DFT results

crystal; space group; theory; remark; result
Co5FeGe3; P63/mcm; PET-OMat-S (machine-learned potential); -; unit-cell volume (Z = 2) 212.6 Å³
wurtzite LiBr; P63mc; PET-OMAD-S (machine-learned potential); -; unit-cell volume (4 atoms) 97.96 Å³
tetragonal BaNi2As2; I4/mmm; SevenNet-0 (machine-learned potential); -; unit-cell volume (10 atoms) 203.9 Å³
La3N2S; P-3m1; PBEsol+D3(BJ); -; "unit-cell volume 116.9 Å³; number of formula units Z 1"
Al2IrRu3Ta2; P4mm; r²SCAN; -; "unit-cell volume 116.5 Å³; number of formula units Z 1"
InHf3N4; Pm-3m; PBEsol; -; "unit-cell volume 94.96 Å³; number of formula units Z 1"
Sn5Na; P-421m; r²SCAN; -; "unit-cell volume (Z = 2) 360.6 Å³; volume per atom 30.05 Å³"
Mo3K2As3; P-6m2; PBE; -; "unit-cell volume 406.7 Å³; number of atoms in the cell 16"
KRbLaYTe3S; Pm; LDA; -; "unit-cell volume 268.2 Å³; number of formula units Z 1"
AlNbHfC; P-6m2; PBEsol; -; "unit-cell volume 244.2 Å³; number of atoms in the cell 16"
TiVTa2Si4; Pmm2; PET-OMat-S (machine-learned potential); -; "unit-cell volume 120.6 Å³; number of atoms in the cell 8"
MoBaAs2O8; C2/m; PBEsol; -; unit-cell volume (Z = 2) 361.2 Å³
Ta4NbMo5; P4/mmm; PBEsol; -; "unit-cell volume 163.2 Å³; number of atoms in the cell 10; volume per atom 16.32 Å³"
Sb6S3Se2Te4; Cm; rVV10; -; unit-cell volume (Z = 2) 908.4 Å³
Ni7Nb; Fm-3m; PBEsol; -; "unit-cell volume 357.8 Å³; number of atoms in the cell 32"
CCl2F2; Fdd2; LDA; doubtful: it relaxed to a cell whose proportions differ from the given one's by over 8%; "unit-cell volume 614.9 Å³; number of formula units Z 8"
Y3MgN; Pm-3m; MACE-MPA-0 (machine-learned potential); -; "unit-cell volume 116.1 Å³; number of formula units Z 1"
Sn3Se3S; P21/m; r²SCAN+rVV10; -; "unit-cell volume 366.7 Å³; number of atoms in the cell 14"
Zn6Ni5Mn; Immm; PBEsol; -; unit-cell volume (24 atoms) 281.9 Å³
ZnO; F-43m; r²SCAN; -; unit-cell volume (Z = 4) 94.94 Å³
NaKRbP; P63mc; r²SCAN; -; "unit-cell volume (Z = 2) 257.5 Å³; volume per atom 32.18 Å³"
NbTaNa2O6; P4mm; r²SCAN; -; "unit-cell volume 123.8 Å³; number of formula units Z 1"
Mn4O3; I222; r²SCAN; -; unit-cell volume (14 atoms) 179.6 Å³
PbIBr; Pnma; PBE; -; "unit-cell volume (12 atoms) 488.6 Å³; volume per atom 40.72 Å³"
CaSrS2; R-3m; r²SCAN+rVV10; -; "unit-cell volume (hexagonal axes) 299.8 Å³; number of formula units Z 3"
MoTi; Pm-3m; revPBE; -; unit-cell volume (Z = 1) 32.18 Å³
chalcopyrite SnCdP2; -; optB88-vdW; -; "unit-cell volume 427.3 Å³; number of atoms in the cell 16; volume per atom 26.70 Å³"
TaYS4; P-4m2; PBEsol; -; "unit-cell volume 122.1 Å³; number of atoms in the cell 6"
TiCuNaS3; Pnma; r²SCAN; -; unit-cell volume (Z = 4) 441.1 Å³
K2Ge2F4ICl; Pm; r²SCAN; -; unit-cell volume (10 atoms) 255.8 Å³
Ga6P4SbAs; Pm; PBEsol; -; "unit-cell volume (Z = 1) 261.1 Å³; volume per atom 21.76 Å³"
In4SbAs3; P-43m; PBE; -; "unit-cell volume 250.3 Å³; number of formula units Z 1; volume per atom 31.29 Å³"